Hf3S4Se2 in C2/m, monoclinic, two-dimensional crystal, 2 monolayers by PET-OMAD-S+D3(BJ) (machine-learned potential) => cleavage energy 0.70 J/m2
MgTi2N3 (magnesium titanium nitride) in Immm, orthorhombic by DFT (r2SCAN) => ρ 4.69 g/cm^3, energy above the convex hull of competing phases 5 meV atom⁻¹, cohesive energy (E_coh) 5.94 eV per atom, DOS at the Fermi level 0.27 per eV per atom